Computed values

Formula & Space group & Theory & Formation energy [eV/atom] \\
\hline
Lu$_{3}$Hf$_{2}$N$_{5}$ & R-3m & r2SCAN & -2.04 \\